Calculated properties

According to PBEsol, hexagonal diamond Si (remark: doubtful) has a mean linear expansion coefficient α at 300 K of 1.938 ×10⁻⁶ K⁻¹. As measured, Si (phase not stated) has a linear thermal expansion coefficient of 2.6 10⁻⁶/K (thermally oxidized Si substrate).

According to PBE, rocksalt KI (under an applied pressure of 3 GPa) (remark: doubtful: the k-mesh, or the interpolation on it, may be too coarse) has a mean linear expansion coefficient α at 300 K of 19.61 ×10⁻⁶ K⁻¹ and a mode-averaged Grüneisen parameter at T = 300 K of 1.340. As measured, KI (Fm-3m) at ambient pressure has a Grüneisen parameter of 1.63 (298 K, thermal expansion). As measured, KI (rock-salt, Fm-3m) at ambient pressure has a linear thermal expansion coefficient of 43 10⁻⁶/K.

At the PBE level, Li (Im$\bar{3}$m) (under an applied pressure of 3 GPa) (remark: doubtful) shows a mean linear expansion coefficient α at 300 K of 21.22 ×10⁻⁶ K⁻¹ and a mode-averaged Grüneisen parameter at T = 300 K of 0.694. Experimentally, Li (Im-3m) at ambient pressure has a linear thermal expansion coefficient of 45 10⁻⁶/K (298 K) and a Grüneisen parameter of 0.93 (thermal expansion).

According to PBEsol, Cs$_2$PdC$_2$ (P$\bar{3}$m1) (remark: doubtful) has a mean linear expansion coefficient α at 300 K of 21.03 ×10⁻⁶ K⁻¹ and a mode-averaged Grüneisen parameter at T = 300 K of 1.263.

According to PBEsol, CuInTe2 (I-42d) (remark: doubtful: differences from other cells or methods may come from unequal k-meshes, smearings or other settings) has a mean linear expansion coefficient α at 300 K of 7.691 ×10⁻⁶ K⁻¹ and a mode-averaged Grüneisen parameter at T = 300 K of 0.866. In experiments on it, the linear thermal expansion coefficient is 7.1 10⁻⁶/K (chalcopyrite, 300 K).